Simulation summary

Task: estimate the r2SCAN + SOC result for MnLiCsTe$_{2}$ (I$\bar{4}$m2, tetragonal).
Answer: anisotropy constant K 0.15 MJ/m³ and magnetocrystalline anisotropy energy 0.15 meV per magnetic atom